Computed values

- ZnMg$_2$S$_3$ (No. 9): G₀W₀@r2SCAN calculated G₀W₀ quasiparticle gap to which the spectrum is aligned 4.88 eV, calculated G0W0 band gap 4.88 eV